vdW-DF-cx predicts that Fe6IrRh2Au3 (C2/m) (remark: another spin order may be lower) has a magnetic moment per formula unit of 20.20 μB.
r2SCAN+U+rVV10 predicts that KLiMn2O4 (Immm) has a magnetic moment per formula unit of 0.00 μB.
r²SCAN gives Y5In (Amm2) a magnetic moment per formula unit of 0.00 μB.
PBEsol predicts that CdMnTe2 (I-42d) (remark: not the ground state) has a magnetic moment per formula unit of 5.00 μB.
SCAN gives MnGaO3 (P63/mmc) (remark: another spin order may be lower) a magnetic moment per formula unit of 4.0 μB.
HSE06 gives Cu4MnSi2S7 (C2) (remark: other calculations of this phase find no net moment) a magnetic moment per formula unit of 5.00 μB.
PBE+U gives MgZnCr2O6 (R3) (remark: another spin order may be lower) a magnetic moment per formula unit of 4.0 μB.
r²SCAN predicts that Ir4CuIn4 (Imm2) (remark: the magnetic order is undecided) has a magnetic moment per formula unit of 0.00 μB.
r2SCAN+U gives layered LiFeO2 (R-3m) a magnetic moment per formula unit of 0.00 μB.
r²SCAN gives Ti3Ni2Ga (Fd-3m) a magnetic moment per formula unit of 1.54 μB.
LDA predicts that ZrVTe4 (P2/m) has a magnetic moment per formula unit of 1.25 μB.
PBEsol gives Ca2LuCo7P3 (I-4m2) (remark: another spin order may be lower) a magnetic moment per formula unit of 1.88 μB.
r²SCAN predicts that BaC6 (R-3m) has a magnetic moment per formula unit of 0.00 μB.
HSE06 predicts that CsCdAuS2 (Cmme) has a magnetic moment per formula unit of 0.00 μB.
WC gives MnPt4Co5 (P4/m) (remark: another spin order may be lower) a magnetic moment per formula unit of 13.17 μB.
PBE gives LiYPdPb (F-43m) a magnetic moment per formula unit of 0.00 μB.